{"compound": "As1 Bi2 Sb1 Y4", "space_group": "P2/m", "method": "PET-MAD-S 1.6 (machine-learned potential)", "remark": "without LO-TO splitting", "top optical phonon [cm-1]": 171}
{"compound": "2H-MoS2", "space_group": "P63/mmc", "system": "interstitial Mo, in the growth that favours it most", "method": "r2SCAN+rVV10 with HSE06 band edges", "remark": "further charges may be stable", "formation energy with Fermi level in mid gap [eV]": 3.76}
{"compound": "Ag1 Ce1 Cl6 Tl1", "space_group": "P-31c", "method": "r2SCAN+rVV10 shifted to the HSE06 gap", "calculated onset above band gap [eV]": 0.15, "onset of direct absorption at 10 per μm [eV]": 2.04, "direct absorption at 589 nm [per μm]": 13, "efficiency of an ideal solar cell 0.5 μm thick by direct absorption [%]": 23.6}
{"compound": "BiGaO3(001) on a trigonal GeO2(10-10) substrate", "method": "r2SCAN+rVV10 with HSE06 band edges", "valence offset (film less substrate) [eV]": 2.24, "conduction offset (film less substrate) [eV]": -0.25}
{"compound": "KSb5S8", "space_group": "Pc", "method": "HSE06+D3", "calculated band gap [eV]": 2.1, "measured": "optical gap = 1.82 eV (crystalline)"}
{"compound": "Ge2 Ni1 O6 Zn1", "space_group": "R3", "system": "temperature: 300", "method": "Boltzmann equation in r2SCAN+U", "remark": "without scattering by spins", "mean lattice thermal conductivity at 300 K by the Boltzmann equation in r2SCAN+U [W/(m K)]": 11.45, "lattice thermal conductivity in its worst direction at 300 K by the Boltzmann equation in r2SCAN+U [W/(m K)]": 9.84, "ratio of the best direction's lattice thermal conductivity to the worst's at 300 K by the Boltzmann equation in r2SCAN+U": 1.24}
{"compound": "Ru7 Si8", "space_group": "P1", "method": "derived from the RPA on the volume (on r2SCAN's orbitals)", "density by the RPA [g/cm³]": 7.64}
{"compound": "Ge1 Sr2 Zn3", "space_group": "Fmmm", "method": "DFT (r2SCAN)", "nearest neighbours (Zn–Ge) [Å]": 2.53, "nearest neighbours (Sr–Zn) [Å]": 3.32}
{"compound": "P42/mnm IrO2(100) on Pna21 CdP2(100)", "method": "r2SCAN+rVV10", "remark": "this method failed a lab check: work of separation", "work of separation [J/m²]": 1.35}
{"compound": "Pt(NH3)2(NO2)2", "space_group": "C2/m", "method": "r2SCAN+rVV10", "electrons per atom (filled shells, H 1s)": 0.4, "band centre from the valence band top (filled shells, H 1s) [eV]": -6.86}
{"compound": "In3 S2 Te2", "space_group": "P-1", "method": "mBEEF", "calculated band gap [eV]": 0.0}
{"compound": "Cr5B6", "space_group": "Cmmm", "method": "DFT (r2SCAN)", "volume [Å³/atom]": 8}
{"compound": "C5H6AgNO3", "space_group": "P2_1/c", "method": "r2SCAN+rVV10", "electron mass within layers [m_e]": 5.1, "electron density of states mass [m_e]": 4.2, "effective density of conduction states at 300 K [per cm³]": 2.2e+20, "distance to the next conduction band [eV]": 0.00, "hole mass [m_e]": 19, "hole mass within layers [m_e]": 14}
{"compound": "C5H5BO4", "space_group": "P2_1/c", "method": "r2SCAN+rVV10", "field gradient Vzz (B) [×10²¹ V/m²]": 2.82, "field gradient's asymmetry (B)": 0.21, "quadrupole coupling size (B) [MHz]": 2.77, "highest NQR line (B) [MHz]": 1.40}
{"compound": "Ba2 Cu2 S5 Zr1", "space_group": "C2/m", "method": "HSE06 + SOC", "undoped conductivity over relaxation time (best conducting, 600 K) [×10¹⁸ per Ω m s]": 0.00088, "undoped conductivity over relaxation time (best conducting, 900 K) [×10¹⁸ per Ω m s]": 0.039, "undoped conductivity over relaxation time (second, 600 K) [×10¹⁸ per Ω m s]": 0.00035, "undoped conductivity over relaxation time (second, 900 K) [×10¹⁸ per Ω m s]": 0.015, "undoped conductivity over relaxation time (third, 600 K) [×10¹⁸ per Ω m s]": 0.00017, "undoped conductivity over relaxation time (third, 900 K) [×10¹⁸ per Ω m s]": 0.0063}
{"compound": "As1 Ga1 In2 P2", "space_group": "Cm", "system": "Ge-on-P substitution (site 2 of 4), 1 in every 12 substituted", "method": "DFT (PBEsol)", "substitution energy [eV]": 1.4}
{"compound": "Ag2 Rh3 Sb1", "space_group": "P-3m1", "system": "(0001) biaxial strain, ε = -2.4%", "method": "rMS-RPBEl", "density of states within about 0.2 eV of the Fermi level [states/eV per atom]": 0.832}
{"compound": "Ge2 Mg1 Nd2", "space_group": "P4/mbm", "method": "DFT (r2SCAN)", "permittivity at 633 nm (ε1)": 12, "permittivity at 633 nm (ε2)": 18}
{"compound": "Cl12 Cs1 Hg2 Np3", "space_group": "C2/m", "method": "r2SCAN+U", "volume [Å³/atom]": 34}
{"compound": "Pb2 Pd3 Se2", "space_group": "R-3m", "method": "DFT (r2SCAN)", "permittivity at 633 nm (ε1)": 6.7, "permittivity at 633 nm (ε2)": 17}
{"compound": "C10H6N6O3", "space_group": "P-1", "method": "r2SCAN+rVV10", "bulk over shear modulus": 2.79, "longitudinal sound speed [km/s]": 3.52, "transverse sound speed [km/s]": 1.74, "mean sound speed [km/s]": 1.95, "Debye temperature [K]": 266, "minimum lattice thermal conductivity [W/(m K)]": 0.82}
{"compound": "Ir1 Si1 Sr2", "space_group": "Amm2", "method": "DFT (r2SCAN)", "states at the Fermi level [per eV per atom]": 0.44}
{"compound": "SrMgF4", "space_group": "Cmc21", "system": "(010) surface, ending in F over SrF", "method": "DFT (r2SCAN)", "filled surface states above valence top [eV]": 0.37, "tensile surface stress averaged over directions [N/m]": 0.3}
{"compound": "Be1 Cd3 Te4", "space_group": "I-42m", "method": "r2SCAN+rVV10 and r2SCAN", "strongest Raman line [cm-1]": 63, "strongest Raman line percent of area": 29, "strongest Raman line efficiency [×10⁻⁹ per cm per sr]": 1200, "total Raman efficiency [×10⁻⁹ per cm per sr]": 4200, "mean electronic permittivity": 7.44}